Computed values

Crystal & Space group & Case & Method & Remark & Result \\
\hline
W4Cr9 & R-3m & -2.4% biaxial strain in the (0001) plane, other dimensions held & r2SCAN & - & average nearest-neighbor distance 2.409 Å; minimum first-shell coordination distance d$_{min}$ of W 2.660 Å; maximum first-shell bond length around tungsten 2.892 Å \\
Lu6MnAs2 & P-62m & on the lattice of Sc6MnAs2 & r2SCAN & - & average nearest-neighbor distance 2.775 Å; average distance from the Lu site to its first coordination shell 3.064 Å \\
V2CrFe & Fm-3m & +4.5% shear strain between [110] and [001] & r2SCAN & - & average nearest-neighbor distance 2.427 Å; minimum first-shell coordination distance d$_{min}$ of V 2.425 Å; maximum first-shell bond length around vanadium 2.537 Å \\
MoW$_4$Nb$_3$(110) & No. 99 & film thickness 11.2 Å & r2SCAN & - & average nearest-neighbor distance 2.714 Å; film thickness (nucleus to nucleus) 9.221 Å; shortest interatomic distance 2.641 Å \\
BaHSeI & P63mc & on the lattice of BaHSI & r2SCAN & - & average nearest-neighbor distance 2.353 Å; average distance from the Se site to its first coordination shell 1.460 Å \\
LaBa$_2$SbO$_6$ & No. 12 & in the Ba$_2$LaBiO$_6$ lattice & r2SCAN & - & average nearest-neighbor distance 2.229 Å; mean distance d$_{avg}$ of the 6 nearest atoms from the Sb site 2.025 Å \\
ZnIrMnTi(110) & No. 216 & film thickness 8.5 Å & r2SCAN & doubtful & average nearest-neighbor distance 2.533 Å; film thickness (nucleus to nucleus) 6.922 Å; shortest interatomic distance 2.464 Å \\
As$_4$Se$_3$ & No. 166 & uniaxial ε_[1$\bar{1}$00] = +1.5%, ε$_⊥$ = 0 & r²SCAN+D3(BJ) & - & average nearest-neighbor distance 2.615 Å; minimum first-shell coordination distance d$_{min}$ of As 2.534 Å; maximum first-shell bond length around arsenic 2.789 Å \\
Sn$_3$Pd$_2$RhY$_2$La(010) & No. 38 & film thickness 6.5 Å & r2SCAN & - & average nearest-neighbor distance 2.822 Å; film thickness (nucleus to nucleus) 4.932 Å; shortest interatomic distance 2.682 Å \\
TaVIr2O8 & Immm & +1% biaxial strain in the (001) plane, other dimensions held & r2SCAN & - & average nearest-neighbor distance 1.985 Å; minimum first-shell coordination distance d$_{min}$ of Ir 2.000 Å; maximum first-shell bond length around iridium 2.024 Å \\
Pd$_4$RuFe$_5$ & No. 65 & (100) in-plane biaxial strain of -3%, no out-of-plane cell relaxation & PBEsol & - & average nearest-neighbor distance 2.532 Å; minimum first-shell coordination distance d$_{min}$ of Fe 2.500 Å; maximum first-shell bond length around iron 2.660 Å \\
Mo$_3$RuCN & No. 44 & in the TiMo$_3$CN lattice & r2SCAN & - & average nearest-neighbor distance 2.048 Å; mean distance d$_{avg}$ of the 3 nearest atoms from the Ru site 2.104 Å \\
BaCuO2 & Cmmm & +1.6% uniaxial strain along [010], other dimensions held & r2SCAN & - & average nearest-neighbor distance 2.161 Å; minimum first-shell coordination distance d$_{min}$ of Ba 2.694 Å; maximum first-shell bond length around barium 2.897 Å \\
ordered Sn$_{0.25}$Si$_{0.75}$O$_2$ & No. 71 & in the SnGe$_3$O$_8$ lattice & r2SCAN & - & average nearest-neighbor distance 1.861 Å; mean distance d$_{avg}$ of the 6 nearest atoms from the Si site 1.890 Å \\
GaO & Immm & (010) surface, 9.9 Å film & HSE06 & - & average nearest-neighbor distance 1.925 Å; film thickness (nucleus to nucleus) 7.904 Å; shortest interatomic distance 1.892 Å \\
AsFBr2 & Cm & on the lattice of AsFCl2 & rev-vdW-DF2 & - & average nearest-neighbor distance 2.116 Å; average distance from the Br site to its first coordination shell 2.416 Å \\
TiO$_2$ & No. 12 & in the HfO$_2$ lattice & HSE06 & - & average nearest-neighbor distance 1.902 Å; mean distance d$_{avg}$ of the 6 nearest atoms from the Ti site 2.070 Å \\
PdHf$_2$Si$_2$(010) & No. 12 & film thickness 7.8 Å & r2SCAN & - & average nearest-neighbor distance 2.499 Å; film thickness (nucleus to nucleus) 6.283 Å; shortest interatomic distance 2.334 Å \\
Hf2WGa3 & R-3m & on the lattice of Hf2WAl3 & r2SCAN & - & average nearest-neighbor distance 2.778 Å; mean distance d$_{avg}$ of the 6 nearest atoms from the Ga site 2.639 Å \\
NiCoSi$_4$(100) & No. 59 & film thickness 3.8 Å & r2SCAN & - & average nearest-neighbor distance 2.277 Å; film thickness (nucleus to nucleus) 2.070 Å; shortest interatomic distance 2.267 Å \\
V4Ru8Ga3Si & Pmmm & -3% uniaxial strain along [010], other dimensions held & r2SCAN & - & average nearest-neighbor distance 2.548 Å; minimum first-shell coordination distance d$_{min}$ of Si 2.539 Å; maximum first-shell bond length around silicon 2.539 Å \\
Sn$_6$Fe$_4$Y & - & film, in (001) orientation,, around 9 Å in thickness, indices relative to the ordered structure's axes, outermost Sn exchanged for Si & PBEsol & - & average nearest-neighbor distance 2.481 Å; thickness d from the bottommost to the topmost atom 8.391 Å; nearest-neighbour distance from a substitution site to the rest of the slab 2.347 Å \\
CrSi & No. 14 & uniaxial ε_[100] = -3%, ε$_⊥$ = 0 & r2SCAN & - & average nearest-neighbor distance 2.334 Å; minimum first-shell coordination distance d$_{min}$ of Si 2.334 Å; maximum first-shell bond length around silicon 2.924 Å \\
Ni$_2$PtRu$_3$ & No. 51 & in the Fe$_3$PtNi$_2$ lattice & PBEsol & - & average nearest-neighbor distance 2.503 Å; mean distance d$_{avg}$ of the 12 nearest atoms from the Ru site 2.548 Å \\
SnSeTe & - & 2D sheet, under an in-plane biaxial strain of +2% & r²SCAN+rVV10 & - & average nearest-neighbor distance 2.830 Å; thickness d from the bottommost to the topmost atom 9.846 Å; minimum first-shell coordination distance d$_{min}$ of Se 2.785 Å; maximum first-shell bond length around selenium 2.785 Å \\
AlCdAgTe$_3$(010) & No. 8 & film thickness 6.6 Å & HSE06 & - & average nearest-neighbor distance 2.643 Å; film thickness (nucleus to nucleus) 5.097 Å; shortest interatomic distance 2.529 Å \\
Ba2SH2 & I4/mmm & on the lattice of Ra2SH2 & r2SCAN & - & average nearest-neighbor distance 2.861 Å; mean distance d$_{avg}$ of the 4 nearest atoms from the Ba site 2.697 Å \\
Pb3MoO6 & R-3 & on the lattice of Ca3MoO6 & HSE06 & - & average nearest-neighbor distance 2.015 Å; mean distance d$_{avg}$ of the 6 nearest atoms from the Pb site 2.469 Å \\
Sr2Au2GeSi & P4mm & on the lattice of Sr2Rh2GeSi & r2SCAN & - & average nearest-neighbor distance 2.754 Å; mean distance d$_{avg}$ of the 4 nearest atoms from the Au site 2.600 Å \\
CdPbF6 & R-3 & +3% biaxial strain in the (0001) plane, other dimensions held & r2SCAN & - & average nearest-neighbor distance 2.097 Å; minimum first-shell coordination distance d$_{min}$ of F 2.079 Å; maximum first-shell bond length around fluorine 2.226 Å \\
stibnite Sb$_2$S$_3$ & - & uniaxial ε_[001] = +1.5%, ε$_⊥$ = 0 & r²SCAN+D3(BJ) & - & average nearest-neighbor distance 2.501 Å; minimum first-shell coordination distance d$_{min}$ of Sb 2.465 Å; maximum first-shell bond length around antimony 2.831 Å \\
Co$_3$NbSi$_2$ & No. 123 & in the NbCo$_3$Ge$_2$ lattice & PBEsol & - & average nearest-neighbor distance 2.442 Å; mean distance d$_{avg}$ of the 8 nearest atoms from the Si site 2.404 Å \\